crystal & symmetry & functional & result \\
\hline
PtCo5Mn2 & P4mm & vdW-DF2 & volume of the unit cell (8 atoms) 104.8 Å³ \\
KO & I4/mmm & r2SCAN+U & cell volume (4 atoms) 83.36 Å³; volume per atom 20.84 Å³ \\